According to r2SCAN, Sr$_{2}$PtAl in No. 160 (uniaxially strained by +1% along [11$\bar{2}$0]) has a lowest zone-center optical phonon frequency (negative if imaginary) of 67.29 cm^-1.

At the DD-RSH-CAM level, W on Si's site in HfSiO4 in I41/amd shows a (−3/−4) defect level above the top of the valence band of 7.29 eV and a (−3/−4) defect level below the bottom of the conduction band of 1.63 eV.

According to r2SCAN, Sr2MgCu3Ga4 in P-4m2 has a worst-axis resistivity scaling figure of merit ρ$_{0}$ × λ of 19.9 ×10⁻¹⁶ Ω m².

At the r²SCAN+rVV10 level, Mo$_{2}$MnB$_{2}$ in No. 127 shows a maximum local magnetic moment of 2.72 μ_B, a saturation magnetization of 0.00 T, an abs(P(E$_{F}$)) of 0.00 % and an energy by which FM order is favored over the best competing order of -20 meV per magnetic atom.